Task: estimate the r2SCAN+rVV10 result for Ge$_{0.07}$Te$_{0.4}$Se$_{0.53}$ glass.
Answer: density 4.941 g/cm³, Young's modulus 16.491 GPa, mean coordination 2.237, mean bond length 2.556 Å and formation energy 0.042 eV/atom

Q: What does r2SCAN give for zirconium silver silicide (Zr$_2$AgSi) (space group P2/m)?
A: The density is 6.99 g/cm³, the energy above competing phases is 58 meV/atom, the cohesive energy is 5.29 eV/atom and the states at Fermi level is 0.73 per eV per atom.

Task: estimate the r2SCAN result for intermetallic Mg$_2$Zn$_4$Ga$_5$ (space group Immm).
Answer: density 5.78 g/cm³

In the lab, CaVO3 (Pm-3m) shows a = 3.76 Å (cubic perovskite). In the lab, CaVO3 (perovskite type, Pnma) shows a density of 4.291 g/cm³ (X-ray cell volume).
Q: What does r2SCAN give for cubic perovskite CaVO$_3$?
A: The density is 4.274 g/cm³, the mean distance to the nearest neighbour is 2.047 Å, the lattice constant a is 3.780 Å and the mean distance from the Ca site to its 12 nearest neighbours is 2.673 Å.

Q: What does r2SCAN give for sodium tantalum tungsten nitride (NaTaWN$_4$) (space group P$\bar{1}$)?
A: The density is 7.90 g/cm³, the energy above competing phases is 26 meV/atom and the cohesive energy is 5.98 eV/atom.

Experiment gives BiNbO4 (phase not stated) a density of 7.297 g/cm³ (from XRD lattice parameters).
Q: What does r2SCAN give for bismuth niobate (BiNbO$_4$) (space group I4$_1$/a) (remark: elastically unstable)?
A: The density is 7.56 g/cm³.

Q: What does r2SCAN give for dysprosium thulium germanide (Dy$_2$Tm$_3$Ge$_4$) (space group P2$_1$/c)?
A: The density is 8.93 g/cm³, the energy above competing phases is -9 meV/atom and the states at Fermi level is 0.39 per eV per atom.

Q: What does r2SCAN+rVV10 give for amorphous Ga39Sn39Zn22 oxide (remark: a learned potential made the glass)?
A: The density is 6.03 g/cm³.